{"formula": "B2 PdAl", "sg": "Pm-3m", "case": "-1.2% biaxial strain in the (001) plane", "xc": "EAM (force field)", "strain-induced change in total energy [meV per atom]": -2.430, "direction-averaged in-plane stress σip (positive for tension) [GPa]": 1.778}
{"formula": "tetragonal SnGeO4", "sg": "No. 119", "case": "(001)-plane biaxial strain: -2.4%", "xc": "MACE-MPA-0+D3(BJ) (machine-learned potential)", "strain-induced change in total energy [meV per atom]": 10.58, "direction-averaged in-plane stress σip (positive for tension) [GPa]": -5.719}
{"formula": "Ge2Sn4Se5Te", "sg": "P3m1", "case": "-1.5% biaxial strain in the (11-20) plane, other dimensions held", "xc": "r2SCAN", "strain-induced change in total energy [meV per atom]": 3.129, "direction-averaged in-plane stress σip (positive for tension) [GPa]": -1.279}
{"formula": "GaAl3N2P2", "sg": "P3m1", "case": "+1.5% biaxial strain in the (0001) plane", "xc": "WC", "strain-induced change in total energy [meV per atom]": 4.316, "direction-averaged in-plane stress σip (positive for tension) [GPa]": 3.045}
{"formula": "rhombohedral Cd2Zn3S2Te3", "sg": "No. 160", "case": "+2% biaxial strain parallel to (0001), zero out-of-plane strain", "xc": "PET-OMat-S+D3(BJ) (machine-learned potential)", "strain-induced change in total energy [meV per atom]": 7.497, "direction-averaged in-plane stress σip (positive for tension) [GPa]": 2.114}
{"formula": "wurtzite-stannite Cu2CdSiS4", "case": "(010)-plane biaxial strain: +0.75%", "xc": "r2SCAN", "strain-induced change in total energy [meV per atom]": 0.832, "direction-averaged in-plane stress σip (positive for tension) [GPa]": 1.024}
{"formula": "monoclinic ZnHgO2", "sg": "No. 15", "case": "(001)-plane biaxial strain: -1.5%", "xc": "optPBE-vdW", "strain-induced change in total energy [meV per atom]": 2.225, "direction-averaged in-plane stress σip (positive for tension) [GPa]": -1.524}
{"formula": "double perovskite NaLa2TaO6", "case": "[100] axis strained uniaxially by +1%", "xc": "r2SCAN", "strain-induced change in total energy [meV per atom]": 0.659, "uniaxial normal stress (compression negative) [GPa]": 1.535}
{"formula": "Ge13SiC2", "sg": "Cm", "case": "-3% uniaxial strain along [001], other dimensions held", "xc": "PBEsol", "strain-induced change in total energy [meV per atom]": 8.927, "uniaxial normal stress (compression negative) [GPa]": -5.048}
{"formula": "chalcopyrite CuBSe2", "case": "(100)-plane biaxial strain: -1.5%", "xc": "LDA", "strain-induced change in total energy [meV per atom]": 3.649, "direction-averaged in-plane stress σip (positive for tension) [GPa]": -2.402}
{"formula": "half-Heusler TiCoSb", "case": "(001)-plane biaxial strain: +1.6%", "xc": "r2SCAN", "strain-induced change in total energy [meV per atom]": 8.211, "direction-averaged in-plane stress σip (positive for tension) [GPa]": 4.869}
{"formula": "GaAlN2", "sg": "P-4m2", "case": "+1.6% biaxial strain in the (001) plane", "xc": "PBEsol", "strain-induced change in total energy [meV per atom]": 4.297, "direction-averaged in-plane stress σip (positive for tension) [GPa]": 3.913}
{"formula": "CrRu2Ir6", "sg": "C2/m", "case": "-0.8% biaxial strain in the (001) plane", "xc": "MACE-MPA-0 (machine-learned potential)", "strain-induced change in total energy [meV per atom]": 4.458, "direction-averaged in-plane stress σip (positive for tension) [GPa]": -6.470}
{"formula": "trigonal SiSn", "sg": "No. 164", "case": "[11-20] axis strained uniaxially by +1%", "xc": "GFN1-xTB (tight binding)", "strain-induced change in total energy [meV per atom]": 0.465, "uniaxial normal stress (compression negative) [GPa]": 0.602}
{"formula": "tetragonal CaSnS2", "sg": "No. 123", "case": "(001)-plane biaxial strain: +1.5%", "xc": "SevenNet-0 (machine-learned potential)", "strain-induced change in total energy [meV per atom]": 3.210, "direction-averaged in-plane stress σip (positive for tension) [GPa]": 1.357}
{"formula": "rock-salt SnSe", "case": "+2.25% biaxial strain parallel to (111), zero out-of-plane strain", "xc": "CHGNet 0.3.0 (machine-learned potential)", "strain-induced change in total energy [meV per atom]": 6.857, "direction-averaged in-plane stress σip (positive for tension) [GPa]": 1.772}
{"formula": "trigonal Sn3GeS2Se6", "sg": "No. 156", "case": "(0001)-plane biaxial strain: -1.6%", "xc": "r2SCAN+D3(BJ)", "strain-induced change in total energy [meV per atom]": 5.983, "direction-averaged in-plane stress σip (positive for tension) [GPa]": -2.493}
{"formula": "cubic TaCo", "sg": "No. 221", "case": "-3% biaxial strain parallel to (001), zero out-of-plane strain", "xc": "HSE06", "remark": "not the ground state; doubtful", "strain-induced change in total energy [meV per atom]": 42.40, "direction-averaged in-plane stress σip (positive for tension) [GPa]": -16.55}
{"formula": "orthorhombic MgZnTe2", "sg": "No. 26", "case": "(100)-plane biaxial strain: -1.2%", "xc": "PBEsol", "strain-induced change in total energy [meV per atom]": 1.973, "direction-averaged in-plane stress σip (positive for tension) [GPa]": -0.853}
{"formula": "cubic SiN2", "sg": "No. 205", "case": "+2% axial strain along [111] at fixed cross-section", "xc": "PBEsol", "strain-induced change in total energy [meV per atom]": 7.493, "uniaxial normal stress (compression negative) [GPa]": 16.22}
{"formula": "BeHg3S2Se2", "sg": "Fmm2", "case": "+1% biaxial strain in the (001) plane", "xc": "vdW-DF-cx", "strain-induced change in total energy [meV per atom]": 0.748, "direction-averaged in-plane stress σip (positive for tension) [GPa]": 0.523}
{"formula": "Rb2PdAsP", "sg": "P21/m", "case": "-2.4% biaxial strain in the (001) plane", "xc": "r2SCAN", "strain-induced change in total energy [meV per atom]": 3.357, "direction-averaged in-plane stress σip (positive for tension) [GPa]": -0.789}
{"formula": "orthorhombic BaMg2O3", "sg": "No. 71", "case": "-2.25% biaxial strain parallel to (010), zero out-of-plane strain", "xc": "MACE-MPA-0 (machine-learned potential)", "strain-induced change in total energy [meV per atom]": 9.798, "direction-averaged in-plane stress σip (positive for tension) [GPa]": -5.541}
{"formula": "trigonal Na2PdC2", "sg": "No. 164", "case": "[0001] axis strained uniaxially by -3.6%", "xc": "LDA", "strain-induced change in total energy [meV per atom]": 31.33, "uniaxial normal stress (compression negative) [GPa]": -17.23}